Computed values

VCoO4 (No. 12), calculated at 300 K; r2SCAN+U; lattice thermal conductivity within one 100 nm grain (a): 11 W/(m K); lattice thermal conductivity within one 100 nm grain (b): 16 W/(m K); lattice thermal conductivity within one 100 nm grain (c): 8.7 W/(m K)